{"formula": "fcc gold", "xc": "BLYP", "conventional cell volume (4 atoms) [Å³]": 77.60, "volume per atom [Å³]": 19.40}
{"formula": "barium gold zinc arsenide (Ba3Au2Zn2As4)", "sg": "P-3m1", "xc": "r2SCAN+rVV10", "conventional cell volume [Å³]": 284.2, "number of atoms in the cell": 11, "volume per atom [Å³]": 25.84}